Crystal, Symmetry, Functional, Result
Rb2PbPuS4, P2/m, r²SCAN+rVV10, electron mass (along b) 3.5 m_e; electron mass (along c) 19 m_e
germanium(II) bromide (GeBr2), "P21/c, no. 14", r²SCAN+rVV10, electron mass (along c) 0.45 m_e; electron mass (along b) 0.51 m_e; electron mass (normal to the bc plane) 1.2 m_e
V3AsTe3, P63/m, r2SCAN, electron mass (in the ab plane) 11 m_e; electron mass (along c) 0.88 m_e
Bi3W2SbO12, "P1, no. 1", r2SCAN, electron mass (at 7° from b) 0.73 m_e; electron mass (at 7° from the normal to the bc plane) 2.4 m_e; electron mass (normal to the ab plane) 17 m_e
bayerite ATH, "P21/c, no. 14", r²SCAN+rVV10, electron mass (at 17° from [101]) 0.44 m_e; electron mass (across that direction) 0.46 m_e
molybdenum(VI) nitride trichloride (MoNCl3), "P-1, no. 2", r²SCAN+rVV10, electron mass (at 25° from [111]) 5.8 m_e; electron mass (at 4° from [1−1−1]) 13 m_e; electron mass (at 17° from [01−1]) 16 m_e
Ba4ZnTiTa2O12, "P4/mmm, no. 123", r2SCAN, electron mass (in the ab plane) 0.43 m_e
Rb2Li2CeS4, C2/m, r²SCAN+rVV10, electron mass (along b) 21 m_e
K2LaUTe4, "P2/m, no. 10", r²SCAN+rVV10, electron mass (along b) 0.44 m_e; electron mass (at 8° from a) 0.46 m_e; electron mass (at 8° from the normal to the ab plane) 0.76 m_e
ZnInGaTe2Se2, P1, r²SCAN+rVV10, electron mass (at 18° from [01−1]) 0.14 m_e; electron mass (at 23° from [1−10]) 0.15 m_e; electron mass (at 15° from the normal to the ab plane) 0.25 m_e
Ca2LaNbO6, "Pc, no. 7", r2SCAN, electron mass (along b) 1.4 m_e; electron mass (at 18° from the normal to the bc plane) 2.2 m_e; electron mass (at 18° from c) 2.3 m_e
CsBiCuF6, "P1, no. 1", r2SCAN, electron mass (at 10° from [110]) 6.8 m_e; electron mass (at 10° from [1−10]) 17 m_e
Cs2Sc2HfSe6, "C2/m, no. 12", r²SCAN+rVV10, electron mass (along b) 0.45 m_e; electron mass (at 7° from a) 0.69 m_e; electron mass (at 7° from the normal to the ab plane) 1.6 m_e
Na2PdIBr6, "P1, no. 1", r²SCAN+rVV10, electron mass (at 4° from [101]) 2.7 m_e; electron mass (at 25° from [011]) 6.3 m_e; electron mass (at 23° from [11−1]) 12 m_e
C11H11ClO3, P21, r²SCAN+rVV10, electron mass (along a) 5.1 m_e; electron mass (along b) 8.2 m_e; electron mass (along c) 27 m_e
C9H10O3, "P21, no. 4", r²SCAN+rVV10, electron mass (along a) 1.2 m_e; electron mass (along b) 1.7 m_e
calcium titanium sulfide (CaTiS3), "Pnma, no. 62", r2SCAN, electron mass (along b) 0.34 m_e; electron mass (along a) 0.48 m_e; electron mass (along c) 0.59 m_e
C26H22CuN4O10, "P-1, no. 2", r²SCAN+rVV10, electron mass (along a) 12 m_e
Ba3Ga2Te6, C2/c, r²SCAN+rVV10, electron mass (along b) 0.50 m_e; electron mass (at 20° from [101]) 0.78 m_e; electron mass (at 20° from [10−1]) 4.0 m_e
RbAgPu2S4, "Cmcm, no. 63", r²SCAN+rVV10, electron mass (along a) 2.8 m_e; electron mass (along c) 7.2 m_e; electron mass (along b) 8.0 m_e
tetraindium triselenide (In4Se3), "Pnnm, no. 58", r²SCAN+rVV10, electron mass (along b) 0.15 m_e; electron mass (along a) 0.17 m_e; electron mass (along c) 0.19 m_e
C13H14AgClN2O4S2, P-1, r²SCAN+rVV10, electron mass (at 13° from [10−1]) 1.7 m_e; electron mass (at 8° from [101]) 4.5 m_e; electron mass (at 3° from the normal to the ac plane) 15 m_e
Sr3Fe2O5Br2, "I4/mmm, no. 139", r²SCAN+U+rVV10, electron mass (in the ab plane) 21 m_e
Rb2Li4BiSb, "Pmm2, no. 25", r²SCAN+rVV10, electron mass (along b) 0.19 m_e; electron mass (along c) 0.24 m_e; electron mass (along a) 0.27 m_e
BaCuNpSe3, P21/m, r²SCAN+rVV10, electron mass (at 2° from a) 0.19 m_e; electron mass (at 2° from the normal to the ab plane) 0.66 m_e; electron mass (along b) 0.99 m_e
Ba2Ce2O5, "C2/m, no. 12", r²SCAN+U, electron mass (at 17° from the normal to the bc plane) 0.68 m_e; electron mass (along b) 0.81 m_e; electron mass (at 17° from c) 1.0 m_e
vanadium ferrite (Fe2VO4), "C2/m, no. 12", r²SCAN+U, electron mass (at 3° from the normal to the ab plane) 4.3 m_e; electron mass (at 3° from a) 7.0 m_e; electron mass (along b) 12 m_e
Ra3In2O6, I4/mmm, r2SCAN, electron mass (in the ab plane) 0.26 m_e; electron mass (along c) 0.46 m_e
Na5LuMo4O16, "I41/a, no. 88", r2SCAN, electron mass (in the ab plane) 3.5 m_e; electron mass (along c) 7.1 m_e
barium hydride iodide (BaHI), "P4/nmm, no. 129", r²SCAN+rVV10, electron mass (in the ab plane) 0.40 m_e; electron mass (along c) 0.84 m_e
CsRbGeCl4, "I4mm, no. 107", r²SCAN+rVV10, electron mass (in the ab plane) 0.23 m_e; electron mass (along c) 9.5 m_e
TlAgRe2O8, "C2/m, no. 12", r²SCAN+rVV10, electron mass (at 18° from a) 2.6 m_e; electron mass (along b) 3.1 m_e; electron mass (at 18° from the normal to the ab plane) 12 m_e